Compound & Symmetry & Case & Theory & Remark & Result \\
\hline
Cu1 La1 Zn2 & F$\bar{4}$3m & - & DFT-PBEsol & without LO-TO splitting & highest zone-center phonon frequency 173 cm⁻¹ \\
Ag1 I3 O9 Pd1 & P$\bar{1}$ & - & DFT-r2SCAN & - & formation energy -0.30 eV per atom \\
In2 Sn1 Te4 & I$\bar{4}$ & electron carriers & r2SCAN + SOC & The undoped crystal's own electrons and holes change the coefficient by 10 μV/K or more up to 10¹⁸ per cm³ at 600 K and up to 10¹⁹ at 900 K, and the second set's often at heavier doping and lower temperature too. Those values hang on the gap, and on giving electrons and holes the same relaxation time. r2SCAN usually makes a gap too narrow. HSE06 gives these bands a gap of 0.66 eV & highest power factor over relaxation time (with a coefficient of at least 100 microvolt per K, 300 K) 2.3 ×10¹⁰ W/(m K² s); highest power factor over relaxation time (with a coefficient of at least 100 microvolt per K, 600 K) 6.9 ×10¹⁰ W/(m K² s) \\
As2 Cu3 O8 & P$\bar{1}$ & - & DFT-PBEsol & not the ground state; without LO-TO splitting & highest zone-center phonon frequency 821 cm⁻¹ \\
Au1 In1 Ni1 & Imma & under uniaxial strain of +3% in the [010] direction & DFT-r2SCAN & - & density of states within about 0.2 eV of the Fermi level 0.408 states/eV per atom; energy relative to the unstrained cell 3.834 meV/atom; uniaxial stress, positive in tension 2.271 GPa \\
B4 V1 & C2/m & - & DFT-PBEsol & doubtful: it relaxed to a cell whose proportions differ from the given one's by over 8% & volume 7.7 Å³ per atom \\
K6NaGeVO8 & P-1 & - & DFT-HSE06 & - & calculated band gap 4.77 eV \\
Rh1 Se4 Ti2 & C2/m & - & DFT-r2SCAN & - & absorption of a small sphere in water (400 to 700 nm) 18 μm²/μm³; absorption of a small sphere in water (700 to 1350 nm) 7.5 μm²/μm³ \\